Computed values

SnSr (Cmcm)
functional: PBEsol + SOC
λep: 0.26
relative contribution of the three lowest phonon branches to λ: 35 %
Tc: 0.00 K
Tc (anisotropic): 0.00 K
phonon-enhanced Sommerfeld coefficient: 2.7 mJ/(K² mol of formula units)
Fermi-level density of states g(EF) summed over spin: 0.45 per eV per atom

CrB-type HfNi
functional: PBEsol + SOC
λep: 0.38
relative contribution of the three lowest phonon branches to λ: 55 %
Tc: 0.11 K
Tc (anisotropic): 0.18 K
McMillan superconducting critical temperature: 0.14 K
Tc (Allen-Dynes): 0.15 K